{"compound": "Cr-Au compound CrAu4", "space_group": "I4/m", "method": "CHGNet 0.3.0 (machine-learned potential)", "volume of the unit cell [Å³]": 174.7, "number of atoms in the cell": 10}
{"compound": "face-centered cubic metallic lithium", "method": "DFT (PBEsol)", "volume of the unit cell (4 atoms) [Å³]": 80.65, "volume per atom [Å³]": 20.16}